Computed values

According to r2SCAN+D3(BJ)-ATM, ZrMo2B4 (No. 71) has a conventional cell volume (14 atoms) of 142.6 Å³.
At the r2SCAN level, MnSiN2 (No. 29) shows a conventional cell volume of 340.2 Å³, a number of formula units Z of 8 and a volume per atom of 10.63 Å³.
According to r2SCAN+D3(BJ), Ga2TeSe (No. 160) has a conventional cell volume (hexagonal axes, 12 atoms) of 328.9 Å³.
At the r2SCAN+rVV10 level, ScPtGa (Pnma) shows a conventional cell volume of 204.7 Å³ and a number of atoms in the cell of 12.
According to r2SCAN, BaAg7O8 (Pm-3) has a conventional cell volume (16 atoms) of 221.4 Å³ and a volume per atom of 13.84 Å³.
According to r2SCAN+D4, HfMo6S14Cl12 (No. 164) has a conventional cell volume of 795.6 Å³ and a number of atoms in the cell of 33.
According to MACE-MPA-0 (machine-learned potential), Ti4TaCo3 (No. 123) has a conventional cell volume of 114.1 Å³ and a number of atoms in the cell of 8.
At the MS2 level, CaAuGaAl2 (No. 107) shows a conventional cell volume of 198.1 Å³ and a number of formula units Z of 2.
According to PBE, MgVPCl (No. 123) has a conventional cell volume (Z = 1) of 70.99 Å³.
At the optB88-vdW level, SnMoS4 (No. 8) shows a conventional cell volume (12 atoms) of 257.5 Å³.
According to HISS, TiV5CrMo (No. 71) has a conventional cell volume of 214.5 Å³, a number of atoms in the cell of 16 and a volume per atom of 13.40 Å³.
At the r2SCAN level, Pt2Ga3 (C2/m) shows a conventional cell volume (Z = 2) of 163.6 Å³ and a volume per atom of 16.36 Å³.